With Boltzmann equation in r²SCAN, we obtain for KAl8SnBi2Sb7 (space group R3m) (temperature: 300) a mean relative phonon linewidth at room temperature (r2SCAN) of 0.5 % and a wave-like tunneling fraction of the lattice thermal conductivity at room temperature from the Boltzmann transport equation with r2SCAN of 1.49 %.

With Boltzmann equation in r²SCAN, we obtain for Ag2SnTeS2 (space group Imm2) a mean relative phonon linewidth at room temperature (r2SCAN) of 9.6 %.